- SrCa2Cl6 (P-62m): r2SCAN cell volume V (9 atoms) 214.5 Å³
- AlScPAs (R3m): MS1 unit cell volume (hexagonal axes, Z = 6) 598.7 Å³
- HgCd2Te3 (Cmc21): PBEsol unit cell volume (Z = 4) 824.6 Å³
- Sc5KPo8 (C2/m): r2SCAN+rVV10 unit cell volume 936.3 Å³, number of formula units Z 2
- Au2RhMn (I-4m2): r2SCAN cell volume (Z = 2) 126.4 Å³
- GaPtF6 (P-1): r2SCAN unit cell volume (8 atoms) 98.64 Å³
- LaSrNaH6 (P3): r2SCAN conventional cell volume (9 atoms) 125.0 Å³, volume per atom 13.89 Å³
- EuLiPSe4 (Ama2): r2SCAN cell volume (28 atoms) 720.4 Å³
- Pt2S3 (platinum sesquisulfide) (R-3m): optB86b-vdW unit cell volume (hexagonal axes) 537.3 Å³, number of atoms in the cell 30
- Zn4SSe3 (Cm): PBEsol volume of the unit cell 344.4 Å³, number of formula units Z 2, volume per atom 21.53 Å³
- Cd(OH)Br (cadmium hydroxybromide) (P63mc): r2SCAN+rVV10 cell volume V 128.0 Å³, number of atoms in the cell 8, volume per atom 16.00 Å³
- Rh5VMg2B2 (P4/mbm): r2SCAN+rVV10 unit-cell volume 252.0 Å³, number of atoms in the cell 20
- LaCr2BO6 (R32): MACE-MPA-0 (machine-learned potential) unit-cell volume (hexagonal axes, Z = 3) 333.1 Å³
- SrLa2ZrO6 (R3): SevenNet-l3i5 (machine-learned potential) conventional cell volume (hexagonal axes) 493.6 Å³, number of formula units Z 3
- Ga3InCu4Ca2 (P-4m2): r2SCAN cell volume V 182.9 Å³, number of formula units Z 1, volume per atom 18.29 Å³
- Ga7W4Ta2B (C2): r2SCAN volume of the unit cell (Z = 2) 418.4 Å³, volume per atom 14.94 Å³
- RhNbGe (F-43m): r2SCAN volume of the conventional unit cell 209.5 Å³, number of formula units Z 4, volume per atom 17.46 Å³
- Sn3MgO4 (Amm2): LDA volume of the unit cell (16 atoms) 270.2 Å³
- Ni2Al3 (I4/mmm): r2SCAN volume of the unit cell (Z = 2) 124.3 Å³
- PbSnO3 (lead metastannate) (R-3): HSE06+D3 conventional cell volume (hexagonal axes, Z = 6) 522.3 Å³, volume per atom 17.41 Å³
- Fe2LiRb4O8 (Pmn21): r2SCAN+U cell volume V (Z = 2) 519.3 Å³
- SnB2CrO6 (P-1): PBE+U unit cell volume (10 atoms) 104.7 Å³
- CuAg2W (Pmmm): optB88-vdW volume of the unit cell (4 atoms) 63.06 Å³
- Al5PAsSb3 (Imm2): PET-MAD-S 1.6 (machine-learned potential) cell volume 523.8 Å³, number of formula units Z 2, volume per atom 26.19 Å³